Simulation summary

[r2SCAN meta-GGA] monoclinic FrLiO3Pb (No. 11): distance between the nearest lithium and oxygen atoms = 1.93 Å, distance between the nearest lead and oxygen atoms = 2.09 Å, distance between the nearest francium and oxygen atoms = 3.20 Å
[HSE06 hybrid DFT] orthorhombic AsGaInSb (No. 33): theoretical smallest direct band-gap energy Eg,dir = 0.61 eV, density = 5.56 g/cm^3